Q: What does r2SCAN+U give for ErCrO$_{3}$ (No. 62) (at 300 K)?
A: The lattice thermal conductivity (a) is 9.9 W/(m K), the lattice thermal conductivity (b) is 8.3 W/(m K) and the lattice thermal conductivity (c) is 8.7 W/(m K).

Task: estimate the r²SCAN result for Y$_{3}$MgAlS$_{7}$ (No. 173) (at 600 K).
Answer: lattice thermal conductivity (a) 0.95 W/(m K), lattice thermal conductivity (b) 0.95 W/(m K) and lattice thermal conductivity (c) 1.5 W/(m K)

Q: What does r²SCAN give for LiBO$_{2}$ (No. 122) (at 600 K)?
A: The lattice thermal conductivity is 15 W/(m K), the isotopically pure lattice thermal conductivity is 16 W/(m K), the lattice thermal conductivity in 100 nm grains is 11 W/(m K), the lattice thermal diffusivity is 3.2 mm²/s, the isochoric heat capacity is 4.78 MJ/(m³ K) and the heat capacity weighted anharmonic linewidth percent of frequency is 2.0.

Task: estimate the r²SCAN result for ScSnNbO6 (P42nm) (at 300 K).
Answer: lattice thermal conductivity 12 W/(m K), isotopically pure lattice thermal conductivity 12 W/(m K), lattice thermal conductivity in 100 nm grains 7.5 W/(m K), lattice thermal diffusivity 4.6 mm²/s, isochoric heat capacity 2.61 MJ/(m³ K) and heat capacity weighted anharmonic linewidth percent of frequency 1.9

Task: estimate the r2SCAN+rVV10 result for NiPS$_{3}$ (No. 12) (at 300 K).
Answer: lattice thermal conductivity 9.3 W/(m K), isotopically pure lattice thermal conductivity 9.4 W/(m K), lattice thermal conductivity in 100 nm grains 5.5 W/(m K), lattice thermal diffusivity 4.9 mm²/s, isochoric heat capacity 1.90 MJ/(m³ K) and heat capacity weighted anharmonic linewidth percent of frequency 1.0

Q: What does r²SCAN give for Mg$_{2}$MnIn$_{3}$S$_{8}$ (No. 12) (at 300 K)?
A: The lattice thermal conductivity (a) is 3.9 W/(m K), the lattice thermal conductivity (b) is 4.8 W/(m K) and the lattice thermal conductivity (c) is 4.1 W/(m K).

Q: What does r²SCAN give for SrGaGeH (No. 156) (at 300 K)?
A: The lattice thermal conductivity is 8.6 W/(m K), the isotopically pure lattice thermal conductivity is 8.9 W/(m K), the lattice thermal conductivity in 100 nm grains is 6.2 W/(m K), the lattice thermal diffusivity is 5.2 mm²/s, the isochoric heat capacity is 1.67 MJ/(m³ K) and the heat capacity weighted anharmonic linewidth percent of frequency is 0.88.

Task: estimate the r2SCAN+rVV10 result for Cd$_{4}$BeSe$_{5}$ (No. 82) (at 300 K).
Answer: lattice thermal conductivity 3.9 W/(m K), isotopically pure lattice thermal conductivity 4.0 W/(m K), lattice thermal conductivity in 100 nm grains 1.7 W/(m K), lattice thermal diffusivity 2.6 mm²/s, isochoric heat capacity 1.51 MJ/(m³ K) and heat capacity weighted anharmonic linewidth percent of frequency 1.4

Task: estimate the r²SCAN result for Ca(HSeO3)2·H2O (P-1) (at 300 K).
Answer: lattice thermal conductivity (a) 1.6 W/(m K) and lattice thermal conductivity (b) 2.0 W/(m K)

Q: What does r2SCAN+rVV10 give for CuIn$_{3}$Sb$_{2}$Te$_{2}$ (No. 115) (at 600 K)?
A: The lattice thermal conductivity is 2.9 W/(m K), the isotopically pure lattice thermal conductivity is 2.9 W/(m K), the lattice thermal conductivity in 100 nm grains is 1.8 W/(m K), the lattice thermal diffusivity is 2.3 mm²/s, the isochoric heat capacity is 1.27 MJ/(m³ K) and the heat capacity weighted anharmonic linewidth percent of frequency is 3.7.

Q: What does r²SCAN give for VO$_{2}$F (No. 9) (at 300 K)?
A: The lattice thermal conductivity (a) is 4.0 W/(m K), the lattice thermal conductivity (b) is 4.2 W/(m K) and the lattice thermal conductivity (c) is 6.8 W/(m K).

Q: What does r²SCAN give for Na$_{2}$Ho$_{2}$B$_{2}$TeO$_{10}$ (No. 14) (at 300 K)?
A: The lattice thermal conductivity is 3.4 W/(m K), the isotopically pure lattice thermal conductivity is 3.4 W/(m K), the lattice thermal conductivity in 100 nm grains is 2.4 W/(m K), the lattice thermal diffusivity is 1.4 mm²/s, the isochoric heat capacity is 2.44 MJ/(m³ K) and the heat capacity weighted anharmonic linewidth percent of frequency is 2.4.

Task: estimate the r²SCAN result for rutile SnO$_{2}$ (at 300 K).
Answer: lattice thermal conductivity 45 W/(m K), isotopically pure lattice thermal conductivity 48 W/(m K), lattice thermal conductivity in 100 nm grains 23 W/(m K), lattice thermal diffusivity 18 mm²/s, isochoric heat capacity 2.54 MJ/(m³ K) and heat capacity weighted anharmonic linewidth percent of frequency 0.68
Experimentally, SnO2 (P42/mnm) has a thermal conductivity of 30.4 W/(m K) (328 K).

Q: What does r²SCAN give for ThNCl (P4/nmm) (at 600 K)?
A: The lattice thermal conductivity (a) is 5.5 W/(m K), the lattice thermal conductivity (b) is 5.5 W/(m K) and the lattice thermal conductivity (c) is 0.94 W/(m K).

Task: estimate the r²SCAN result for MgIn2TiO6 (R3) (at 300 K).
Answer: lattice thermal conductivity 8.3 W/(m K), isotopically pure lattice thermal conductivity 8.3 W/(m K), lattice thermal conductivity in 100 nm grains 4.5 W/(m K), lattice thermal diffusivity 3.0 mm²/s, isochoric heat capacity 2.80 MJ/(m³ K) and heat capacity weighted anharmonic linewidth percent of frequency 2.1

Q: What does r²SCAN give for YP$_{5}$O$_{14}$ (No. 15) (at 300 K)?
A: The lattice thermal conductivity (a) is 1.6 W/(m K), the lattice thermal conductivity (b) is 1.6 W/(m K) and the lattice thermal conductivity (c) is 1.7 W/(m K).

Q: What does r2SCAN+rVV10 give for Cs$_{2}$Pt$_{3}$S$_{4}$ (No. 69) (at 300 K)?
A: The lattice thermal conductivity is 3.4 W/(m K), the isotopically pure lattice thermal conductivity is 3.5 W/(m K), the lattice thermal conductivity in 100 nm grains is 2.7 W/(m K), the lattice thermal diffusivity is 2.4 mm²/s, the isochoric heat capacity is 1.46 MJ/(m³ K) and the heat capacity weighted anharmonic linewidth percent of frequency is 1.1.

Q: What does r²SCAN give for La2ZnTi2O8 (P-4m2) (at 600 K)?
A: The lattice thermal conductivity (a) is 4.2 W/(m K), the lattice thermal conductivity (b) is 4.2 W/(m K) and the lattice thermal conductivity (c) is 2.2 W/(m K).

Q: What does r2SCAN+U give for GaCrSnO$_{6}$ (No. 102) (at 600 K)?
A: The lattice thermal conductivity (a) is 3.3 W/(m K), the lattice thermal conductivity (b) is 3.3 W/(m K) and the lattice thermal conductivity (c) is 3.4 W/(m K).

Q: What does r²SCAN give for HfH$_{2}$S (No. 160) (at 600 K)?
A: The lattice thermal conductivity is 11 W/(m K), the isotopically pure lattice thermal conductivity is 11 W/(m K), the lattice thermal conductivity in 100 nm grains is 7.5 W/(m K), the lattice thermal diffusivity is 3.9 mm²/s, the isochoric heat capacity is 2.93 MJ/(m³ K) and the heat capacity weighted anharmonic linewidth percent of frequency is 3.9.

Task: estimate the r²SCAN result for monazite-type LaAsO$_{4}$ (at 600 K).
Answer: lattice thermal conductivity (a) 1.8 W/(m K), lattice thermal conductivity (b) 1.5 W/(m K) and lattice thermal conductivity (c) 1.7 W/(m K)

Q: What does r²SCAN give for CaHfN$_{2}$ (No. 166) (at 600 K)?
A: The lattice thermal conductivity is 6.6 W/(m K), the isotopically pure lattice thermal conductivity is 6.7 W/(m K), the lattice thermal conductivity in 100 nm grains is 5.0 W/(m K), the lattice thermal diffusivity is 2.2 mm²/s, the isochoric heat capacity is 2.99 MJ/(m³ K) and the heat capacity weighted anharmonic linewidth percent of frequency is 5.0.

Task: estimate the r2SCAN+rVV10 result for In2Ga3As3S3 (Pmm2) (at 600 K).
Answer: lattice thermal conductivity (a) 3.1 W/(m K), lattice thermal conductivity (b) 1.0 W/(m K) and lattice thermal conductivity (c) 1.5 W/(m K)

Q: What does r²SCAN give for NaTm(SO$_{4}$)$_{2}$ (No. 11) (at 300 K)?
A: The lattice thermal conductivity (a) is 2.1 W/(m K), the lattice thermal conductivity (b) is 2.0 W/(m K) and the lattice thermal conductivity (c) is 0.92 W/(m K).

Q: What does r²SCAN give for IrAsSe (Pca21) (at 300 K)?
A: The lattice thermal conductivity (a) is 23 W/(m K), the lattice thermal conductivity (b) is 22 W/(m K) and the lattice thermal conductivity (c) is 24 W/(m K).

Task: estimate the r2SCAN+rVV10 result for ordered In$_{0.2}$Ga$_{0.8}$Sb (No. 160) (at 600 K).
Answer: lattice thermal conductivity (a) 6.9 W/(m K), lattice thermal conductivity (b) 6.9 W/(m K) and lattice thermal conductivity (c) 4.8 W/(m K)

Q: What does r²SCAN give for BiCd$_{2}$SbO$_{6}$ (No. 146) (at 300 K)?
A: The lattice thermal conductivity is 2.7 W/(m K), the isotopically pure lattice thermal conductivity is 2.7 W/(m K), the lattice thermal conductivity in 100 nm grains is 1.9 W/(m K), the lattice thermal diffusivity is 1.1 mm²/s, the isochoric heat capacity is 2.47 MJ/(m³ K) and the heat capacity weighted anharmonic linewidth percent of frequency is 4.3.

Q: What does r2SCAN+rVV10 give for 6R-PbI$_{2}$ (at 300 K)?
A: The lattice thermal conductivity is 0.83 W/(m K), the isotopically pure lattice thermal conductivity is 0.83 W/(m K), the lattice thermal conductivity in 100 nm grains is 0.65 W/(m K), the lattice thermal diffusivity is 0.87 mm²/s, the isochoric heat capacity is 0.96 MJ/(m³ K) and the heat capacity weighted anharmonic linewidth percent of frequency is 4.4.

Task: estimate the r2SCAN+rVV10 result for AlGeS (No. 166) (at 300 K).
Answer: lattice thermal conductivity (a) 34 W/(m K), lattice thermal conductivity (b) 34 W/(m K) and lattice thermal conductivity (c) 3.4 W/(m K)

Task: estimate the r²SCAN result for NdMnSbO (No. 129) (at 300 K).
Answer: lattice thermal conductivity 6.2 W/(m K), isotopically pure lattice thermal conductivity 6.2 W/(m K), lattice thermal conductivity in 100 nm grains 4.2 W/(m K), lattice thermal diffusivity 3.4 mm²/s, isochoric heat capacity 1.80 MJ/(m³ K) and heat capacity weighted anharmonic linewidth percent of frequency 1.1

Task: estimate the r²SCAN result for Ti$_{3}$O$_{3}$N$_{2}$ (No. 63) (at 600 K).
Answer: lattice thermal conductivity 5.0 W/(m K), isotopically pure lattice thermal conductivity 5.0 W/(m K), lattice thermal conductivity in 100 nm grains 3.9 W/(m K), lattice thermal diffusivity 1.5 mm²/s, isochoric heat capacity 3.30 MJ/(m³ K) and heat capacity weighted anharmonic linewidth percent of frequency 6.6

Q: What does r2SCAN+rVV10 give for Hg$_{3}$BeTe$_{4}$ (No. 121) (at 300 K)?
A: The lattice thermal conductivity is 0.66 W/(m K), the isotopically pure lattice thermal conductivity is 0.66 W/(m K), the lattice thermal conductivity in 100 nm grains is 0.44 W/(m K), the lattice thermal diffusivity is 0.52 mm²/s, the isochoric heat capacity is 1.27 MJ/(m³ K) and the heat capacity weighted anharmonic linewidth percent of frequency is 6.6.